Computed values

NaAgMnO2 (space group Cccm, #66) by PBE+U → unit-cell volume (Z = 8) 614.0 Å³, volume per atom 15.35 Å³
CaO by rigid-ion Morse (force field) → volume of the unit cell 108.9 Å³, number of atoms in the cell 8, volume per atom 13.61 Å³
Ga6N3P2As (space group P3m1, #156) by DFT (r2SCAN) → unit cell volume (Z = 1) 191.5 Å³, volume per atom 15.96 Å³
CuPt-type In0.5Ga0.5P by PET-OMat-S (machine-learned potential) → unit cell volume (hexagonal axes, 12 atoms) 283.7 Å³, volume per atom 23.65 Å³
YNiIn (space group P-62m, #189) by DFT (r2SCAN) → conventional cell volume 180.1 Å³, number of formula units Z 3
Nb2Ni (space group I4/mcm, #140) by PET-OMat-S (machine-learned potential) → unit cell volume (12 atoms) 189.5 Å³, volume per atom 15.79 Å³
TiN by DFT (PBEsol) → volume of the conventional unit cell (Z = 4) 74.42 Å³
Sn2BiSbS5 (space group R3m, #160) by rVV10 → volume of the conventional unit cell (hexagonal axes) 718.5 Å³, number of formula units Z 3